DFT results

Co2IrAl3 (space group P4/mmm); TPSS; magnetic moment 0.46 μB per formula unit
hexagonal Fe₃Ge; DFT-PBEsol; total spin moment 6.21 μB per formula unit
Cr1 O6 Sn1 Sr2 (space group C2/m); r²SCAN+U; total spin moment per formula unit 2.0 μB
Al4 Co1 (space group R3̄m); DFT (LDA); total magnetic moment 0.39 μB per formula unit
F1 O12 Sn5 V3 (space group P6₃/m); DFT-r2SCAN; magnetic moment per formula unit 0.00 μB
Na2 P1 Rb1 (space group Pmmn); r²SCAN+rVV10; magnetic moment 0.00 μB/formula unit
Y3Ni8Pd (space group R3m); DFT-r2SCAN; total magnetic moment 1.71 μB per formula unit
B1 Ni1 Ta1 (space group P6̄2m); DFT-r2SCAN; total spin moment per formula unit 0.00 μB
MnInAsO5 (space group P4/nmm); r²SCAN+U+rVV10; magnetic moment 0.00 μB/formula unit
Hf2 N2 O3 Ti1 (space group Cmc2₁); DFT-r2SCAN; total spin moment 0.00 μB per formula unit
As1 In3 Se3 (space group Amm2); DFT-r2SCAN; total spin moment 0.00 μB/formula unit
L12 LuGa₃; r²SCANh; magnetic moment per formula unit 0.00 μB